Q: What does DFT (r2SCAN) give for BSc9 (space group P-6m2)?
A: The density is 3.06 g/cm³, the energy above competing phases is 9 meV/atom, the cohesive energy is 4.37 eV/atom and the states at Fermi level is 0.75 per eV per atom.

Task: estimate the r²SCAN+U result for F6FeLiRb2 (space group Fm-3m).
Answer: density 4.19 g/cm³ and energy above competing phases -7 meV/atom

Task: estimate the DFT (r2SCAN) result for Al2CuNiRh2 (space group Cmcm).
Answer: density 6.927 g/cm³, mean distance to the nearest neighbour 2.462 Å, lattice constant a 8.615 Å, lattice constant b 7.789 Å and lattice constant c 5.459 Å

Task: estimate the r²SCAN+rVV10 result for Bi16O25 (space group I-42m).
Answer: density 9.35 g/cm³, energy above competing phases 47 meV/atom and cohesive energy 4.01 eV/atom